First-principles data

Task: estimate the DFT (r2SCAN) result for Y3RuSi3 (space group C2/m, monoclinic).
Answer: volume of the conventional unit cell (28 atoms) 569.0 Å³

Task: estimate the DFT (r2SCAN) result for ScCu3Ga2 (space group P6/mmm).
Answer: unit cell volume (Z = 3) 266.4 Å³ and volume per atom 14.80 Å³

Q: What does r2SCAN+U give for perovskite TmCrO3?
A: The volume of the conventional unit cell is 212.6 Å³, the number of formula units Z is 4 and the volume per atom is 10.63 Å³.

Task: estimate the r2SCAN+rVV10 result for Cd5Se4S (space group P3m1, trigonal).
Answer: cell volume V (20 atoms) 554.2 Å³

Q: What does DFT (PBE) give for La3Ti2N3O4 (space group I-4m2)?
A: The volume of the unit cell is 323.7 Å³ and the number of atoms in the cell is 24.

Task: estimate the r2SCAN+rVV10 result for TiMn2N (space group P4/nmm, tetragonal).
Answer: unit cell volume (8 atoms) 92.00 Å³

Q: What does PET-OMAD-S (machine-learned potential) give for TiC (space group P63/mmc, hexagonal)?
A: The volume of the unit cell is 42.04 Å³ and the number of formula units Z is 2.

Task: estimate the DFT (r2SCAN) result for ZrRu2Si2 (space group I4/mmm).
Answer: volume of the conventional unit cell (Z = 2) 155.2 Å³